Simulation summary

| Crystal | Space group | Case | Theory | Remark | Result | experimental value |
|---|---|---|---|---|---|---|
| Ni2NbSi2 | I4/mmm | - | GGA-PBEsol | without LO-TO splitting | highest Γ-point phonon frequency 554 cm⁻¹ | - |
| C34H30N4O2 | P-1 | - | r²SCAN+rVV10 | - | energy above hull (E_hull) 167 meV/atom; cohesive energy per atom 5.17 eV atom⁻¹; density ρ 1.36 g/cm^3 | - |
| ReV2Si | Ama2 | - | r²SCAN | - | interband ε2 at 0.5 eV 47; interband ε2 at 0.75 eV 40; interband ε2 at 1 eV 43; interband ε2 at 1.25 eV 36; interband ε2 at 1.5 eV 36; interband ε2 at 2 eV 34 | - |
| TaTl2CsO4 | Cm | - | GGA-PBEsol | - | mh* (harmonic average over directions) 1.428 m_0 | - |
| GaMg5 | R32 | - | LDA | - | N(E) within ~0.2 eV of EF 0.402 states/eV per atom | - |
| Ag4Hg3Sn2Se9 | P1 | - | HSE | - | calculated bandgap 1.00 eV | - |
| SrAu2SnSe4 | I222 | Al on Sn's site | r²SCAN+rVV10 with HSE06 band edges | - | charge-state transition level (0/−) referenced to the VBM 0.04 eV; charge-state transition level (0/−) under the CBM 1.27 eV | - |
| Al2GaMgBa | Imm2 | - | r²SCAN | - | interband ε2 averaged over 800–2500 nm 27 | - |
| ZnKB3O6 | P-1 | p-type transport | HSE06 with spin–orbit coupling | - | thermopower S with 1e+18 carriers/cm³ at 600 K 773 μV/K; thermopower S with 1e+19 carriers/cm³ at 600 K 575 μV/K; thermopower S with 1e+20 carriers/cm³ at 600 K 377 μV/K; thermopower S with 1e+21 carriers/cm³ at 600 K 182 μV/K | - |
| TiScSbO6 | P-31c | scandium vacancy (V_Sc), growth conditions most conducive to defect formation | r²SCAN with HSE06 band edges | further charges may be stable | defect formation enthalpy with the Fermi energy at midgap 3.20 eV | - |
| RhBaF6 | R-3 | - | HSE | - | calculated minimum direct band gap 2.36 eV | - |
| Al2O3(0001) | R-3m | - | r²SCAN | - | surface energy per unit area 0.11 J m-2 | Al2O3 (phase not stated): mean surface energy = 0.905 J/m² (face) |